Simulation summary

* Ga4SiS4 (Pa-3, No. 205): r2SCAN+rVV10 cell volume V (Z = 8) 1479 Å³